MgCuZn2Se4(100) slab (space group I-42m), t_film = 8.4 Å; DFT-HSE06 (remark: doubtful: it includes the strain energy of another functional's geometry); surface energy per unit area 0.67 J m⁻²
thorium monotelluride(100) slab (space group Pm-3m), half a layer of Te termination above Th; r2SCAN+rVV10; surface energy per unit area 1.25 J m⁻²
SnSO4 (space group Pnma), (101) surface, ending in half a plane of Sn over 2 O; r2SCAN+rVV10; surface energy per unit area 0.33 J m⁻²
ZrW4Mo5(101) slab (space group P4/mmm), t_film = 9.3 Å; DFT-r2SCAN; surface energy per unit area 3.45 J m⁻²